Calculated properties

Ta2AuAl (I4/mmm) was studied in r2SCAN, where its C13 equals 142.2 GPa, its C33 equals 281.6 GPa, its C44 equals 116.2 GPa and its Poisson's ratio (Hill) equals 0.373.
amorphous Y55Hf45 oxynitride with 27% N was studied in r²SCAN+rVV10 (remark: a learned potential made the glass), where its κ_min (Cahill-Pohl, 300 K) equals 0.88 W m⁻¹ K⁻¹, its Cahill-Pohl lower limit to the thermal conductivity at high T equals 0.98 W m⁻¹ K⁻¹, its longitudinal sound velocity equals 5.03 km s⁻¹ and its transverse sound velocity vt equals 2.60 km s⁻¹.